Q: What does DFT (r2SCAN) give for Ti2Ru (P4/mmm)?
A: The unit cell volume is 91.71 Å³ and the number of atoms in the cell is 6.

Task: estimate the r2SCAN+rVV10 result for Li$_2$TcCl$_6$ (Cmmm).
Answer: unit cell volume (Z = 2) 385.4 Å³